Simulation summary

At the r²SCAN level, Al5Fe2Zr4 (space group P2/m) shows an energy above the ground-state hull of 168 meV/atom, a cohesive energy of 4.87 eV/atom, a density of states at the Fermi energy of 0.49 per eV per atom, a band value of the electronic specific heat coefficient of 12.8 mJ/(mol K²) and a theoretical density of 5.09 g cm⁻³.